1. SrCaSn (#62): a learned potential, quasi-harmonic to first order, at constant pressure, on a structure that the potential relaxed and DFT didn't C_p at 300 K (MLIP) 74.1 J/(mol K)
2. ordered Sn₀.₅Ge₀.₅O₂ (#109): PET-OMAD-S (machine-learned potential) coefficient of linear expansion at 300 K averaged over the three principal axes 5.808 10⁻⁶/K, Grüneisen coefficient at a temperature of 300 K 1.186, heat capacity at 300 K under constant pressure 55.26 J/(mol K), third-law entropy at 298.15 K 50.49 J/(mol K)
3. LiTi₂Al₅ (#123): PBEsol, harmonic, at constant volume PBEsol harmonic phonon heat capacity C_V at 298 K 171.2 J/(mol K)
4. In₂NP (#115): PET-OMAD-S (machine-learned potential) lowest optical-branch frequency at the BZ center (negative for an imaginary mode) 89.87 cm-1, coefficient of linear expansion at 300 K averaged over the three principal axes 5.212 10⁻⁶/K, Grüneisen coefficient at a temperature of 300 K 0.799, heat capacity at 300 K under constant pressure 86.04 J/(mol K), third-law entropy at 298.15 K 111.72 J/(mol K)